Calculated properties

Q: What does the free ion's multiplets give for CeNiBC (P4/nmm)?
A: The free-ion μ_eff of the f ion at room temperature is 2.6 Bohr magnetons.

Q: What does the free ion's multiplets give for SmTlPb2 (I4/mmm)?
A: The free-ion μ_eff of the f ion at room temperature is 1.6 Bohr magnetons.

Task: estimate the the free ion's multiplets result for EuBe3Al2O7 (R3m).
Answer: free-ion μ_eff of the f ion at room temperature 7.9 Bohr magnetons

Task: estimate the the free ion's multiplets result for EuNi3Cu2 (P6/mmm).
Answer: free-ion μ_eff of the f ion at room temperature 3.1 Bohr magnetons

Task: estimate the the free ion's multiplets result for PrRh3B2 (P6/mmm).
Answer: free-ion μ_eff of the f ion at room temperature 3.6 Bohr magnetons

Q: What does the free ion's multiplets give for KYbO2 (R-3m)?
A: The free-ion μ_eff of the f ion at room temperature is 4.5 Bohr magnetons.

Task: estimate the the free ion's multiplets result for BaEuAl4O8 (P-31m).
Answer: free-ion μ_eff of the f ion at room temperature 7.9 Bohr magnetons

Q: What does the free ion's multiplets give for B2 YbAg?
A: The free-ion μ_eff of the f ion at room temperature is 0.00 Bohr magnetons.

Q: What does the free ion's multiplets give for NaYbSi2O6 (C2/c)?
A: The free-ion μ_eff of the f ion at room temperature is 4.5 Bohr magnetons.